| Compound | Space group | Functional | Remark | Magnetic moment [μB per formula unit] |
|---|---|---|---|---|
| In2Te3Se2 | C2/m | r²SCAN+rVV10 | - | 0.00 |
| Ni4Be3Ge | P4/mmm | r²SCAN+rVV10 | - | 0.00 |
| TiNb3Ru4 | Im-3m | DFT (PBE) | - | 0.00 |
| EuVO3Cl | P21/c | r2SCAN meta-GGA | - | 7.00 |
| LaLuS3 | Pnma | r2SCAN meta-GGA | - | 0.00 |
| Cu2SF | R-3m | r2SCAN meta-GGA | - | 0.00 |
| V2ZnPd5 | I4/mmm | DFT (PBEsol) | another spin order may be lower | 4.27 |
| TiCrOs6B16 | P-6m2 | r2SCAN meta-GGA | - | 0.00 |
| RbCaBrCl2 | P4mm | r²SCAN+rVV10 | - | 0.00 |
| NiCo2Ge2 | P-6m2 | DFT (PBEsol) | not the ground state | 1.54 |
| CaY2Te2Br4 | C2/m | r2SCAN meta-GGA | - | 0.00 |
| BaTa3Zn5 | P-3m1 | r2SCAN meta-GGA | the magnetic order is undecided | 0.25 |
| Cu2GaAlSe4 | I-4 | r²SCANh | - | 0.00 |
| LiCdInS3 | Cm | HSE06+D3 | - | 0.00 |
| Mg26ZnSe27 | Fm-3m | B3LYP | - | 0.00 |
| nitrate of soda | R3m | r2SCAN meta-GGA | - | 0.00 |
| Ba2RuCoO6 | Fm-3m | WC | another spin order may be lower | 5.33 |
| Sr5Tl3 | I4/mcm | r2SCAN meta-GGA | - | 0.00 |
| CrNiIr2 | Pmmm | r2SCAN meta-GGA | - | 0.9 |
| NaLiMnTa3O8 | R3m | r2SCAN meta-GGA | another spin order may be lower | 2.00 |
| scheelite-type zirconium(IV) silicate | - | HSE06 hybrid DFT | - | 0.00 |
| CsNaGe2Cl6 | Fm-3m | r²SCAN+rVV10 | - | 0.00 |
| VAl4 | Im-3m | DFT-LDA | another spin order may be lower | 0.83 |
| A15 V3Ge | Pm-3n | r2SCAN meta-GGA | - | 0.49 |